Simulation summary

When trigonal Cs2GeTeO6 [No. 163] is calculated with r2SCAN+rVV10, the bulk modulus is 34 GPa. We ran r2SCAN on monoclinic palladium beryllium silicide (Pd2BeSi) [No. 4] (NM calculation) and found that its density is 8.21 g/cm³, its cohesive energy is 4.71 eV/atom and its states at Fermi level is 0.21 per eV per atom.